First-principles data

Br2 I1 Sb1 Yb3 in P4/mmm, no. 123; r²SCAN+rVV10; Drude plasma frequency 0.46 eV; √⟨v_F²⟩ 2.01 ×10⁵ m/s; ρλ 585 ×10⁻¹⁶ Ω m²; min. plasma freq. 0.30 eV; max. plasma freq. 0.53 eV; product of resistivity and electron mean free path along the most favourable axis 487 ×10⁻¹⁶ Ω m²
CdZnS2 in P-4m2, In on Cd's site; r²SCAN with HSE06 band edges; (+/0) thermodynamic transition level above the valence band edge 2.51 eV; (+/0) thermodynamic transition level below the conduction band edge 0.03 eV
SrCuScTe2S in Cmcm; HSE06; calculated band gap E$_g$ 1.05 eV
BaBiGaO$_4$ in P2$_1$/m, monoclinic; r2SCAN; average self-force constant of Ba 90 N/m; average self-force constant of Bi 278 N/m; average self-force constant of Ga 372 N/m; average self-force constant of O 179 N/m
ZnCoTe3O8 in C2; r²SCAN+U; hull distance 0.0 meV/atom; ρ$_{calc}$ 5.51 g cm⁻³; spin-orbit-corrected formation energy per atom -1.300 eV/atom
LaMg$_9$Pt$_2$ in I4$_1$/amd, tetragonal; r2SCAN; La 5d PDOS at E$_F$ (states/eV/La atom) 1.56; La 4f PDOS at E$_F$ (states/eV/La atom) 0.15; Pt 5d PDOS at E$_F$ (states/eV/Pt atom) 0.23
Ba2Au4In2Ga in I4/mmm; r2SCAN; shortest Au–Ga bond length 2.60 Å; shortest Au–In bond length 2.92 Å; shortest Ba–Au bond length 3.41 Å
AgScPaS4 in Imma; r²SCAN shifted to the HSE06 gap; refractive index n$_a$ at 589 nm 2.31; refractive index n$_b$ at 589 nm 2.56; c-axis refractive index at 589 nm 2.60
TiIr$_3$(100) [Pm$\bar{3}$m] on top of Ca$_4$Al$_6$O$_{13}$(100) [I$\bar{4}$3m]; r²SCAN+rVV10 (remark: this method failed a lab check: work of separation); separation work 1.38 J/m²
ScAl6BSb8 in P3m1; PBEsol; heat of formation 0.01 eV/atom
Rb$_2$RuO$_4$(010) slab in Pnma, orthorhombic, O-terminated, with Rb$_2$RuO$_2$ beneath, from the bulk band edges; r2SCAN; surface IP 4.55 eV
2H-MoSe2 in P63/mmc; HSE06; calculated E$_g$^dir 1.87 eV; calculated band gap with SOC 1.47 eV [measured: smallest direct gap 1.55 eV (single crystal, 300 K, A exciton transition energy, exciton binding not added, piezoreflectance), band gap 1.1 eV (2H, indirect, bulk)]
RuNO$_2$F$_6$ in Cmmm, orthorhombic, at 1.5 gigapascals; r²SCAN+rVV10; net magnetization 0.30 μB per atom
Hf4Al11Si in Pmmm; r2SCAN; Hf 5d PDOS at E$_F$ (states/eV/Hf atom) 0.60; Al 3p PDOS at E$_F$ (states/eV/Al atom) 0.13; Si 3p PDOS at E$_F$ (states/eV/Si atom) 0.24
Au8ZnGe2 in C2/m; r2SCAN; Im ε$_{inter}$ at ħω = 3 eV 8.5; Im ε$_{inter}$ at ħω = 5 eV 5.0
TaW$_3$ in P4/mmm, tetragonal; r2SCAN (remark: metallic, and in good metals electrons carry most of the heat); electronic part of the thermal conductivity at 300 K derived from the electrical resistivity via the W–F law 180 W/(m K); Pugh's ductility index (B/G) 2.23; speed of sound (longitudinal) 5.00 km s⁻¹; shear-wave speed c$_s$ 2.65 km s⁻¹; Debye velocity 2.96 km s⁻¹; Debye temperature θ$_D$ 348 K; κ$_{ph}$,min 0.89 W/(m K)
hexagonal-diamond Ge in P63/mmc, (10-13) surface; r2SCAN; specific surface energy 1.15 J/m² [measured: Ge (Fd-3m): surface energy 1.06 J/m² ({111} implied)]
CuScTe$_2$ in C2/m, monoclinic; r²SCAN with spin–orbit coupling (remark: The undoped crystal's own electrons and holes change the coefficient by 10 μV/K or more up to 10¹⁸ per cm³ at 300 K, up to 10¹⁹ at 600 K and up to 10²⁰ at 900 K, and the second set's often at heavier doping and lower temperature too. Those values hang on the gap, and on giving electrons and holes the same relaxation time. r2SCAN usually makes a gap too narrow. HSE06 gives these bands a gap of 0.48 eV); undoped electrical conductivity over relaxation time along the third principal axis at 300 K 0.17 ×10¹⁸ per Ω m s; undoped electrical conductivity over relaxation time along the third principal axis at 600 K 1.6 ×10¹⁸ per Ω m s; undoped electrical conductivity over relaxation time along the third principal axis at 900 K 4.0 ×10¹⁸ per Ω m s
Cs$_2$KTlF$_6$ in Fm$\bar{3}$m, cubic; HSE06 with spin-orbit coupling where it matters, averaged at 300 K; ⟨m$_h$*⟩ (HSE06) 3.17 m_0
La2Pd4Ga3Sb in P-4m2; r2SCAN; Drude plasma frequency 3.78 eV; √⟨v_F²⟩ 4.27 ×10⁵ m/s; ρλ 16.6 ×10⁻¹⁶ Ω m²; min. plasma freq. 2.21 eV; max. plasma freq. 4.35 eV; product of resistivity and electron mean free path along the most favourable axis 12.4 ×10⁻¹⁶ Ω m²
LaTi(PO$_4$)$_2$ in C2, monoclinic; r²SCAN+U; elastic tensor component C$_{11}$ 103 GPa; elastic tensor component C$_{12}$ 51.1 GPa; elastic tensor component C$_{13}$ 46.6 GPa; elastic tensor component C$_{22}$ 193 GPa; elastic tensor component C$_{23}$ 98.5 GPa; elastic tensor component C$_{33}$ 158 GPa
CdSiN2 in Pna21; HSEsol; calculated band gap E$_g$ 2.94 eV
ZnTe(110) [F$\bar{4}$3m]/CuAlTe$_2$(110) [I$\bar{4}$2d] junction; r²SCAN+rVV10 with dielectric-dependent hybrid r²SCAN band edges; valence band discontinuity ΔE$_v$ (positive if higher in the film) -0.32 eV
VW$_4$Mo in P$\bar{3}$m1, trigonal; r2SCAN; bare Drude plasma energy 6.83 eV; lowest of the three principal unscreened plasma energies 6.44 eV; lowest plasmon excitation energy 15.91 eV; localized surface plasmon resonance quality factor −ε$_1$/ε$_2$ at 633 nm 0.03; solar energy absorption of an opaque layer 37 %; luminous transmittance T$_{lum}$ for a 10 nm thin film 18 %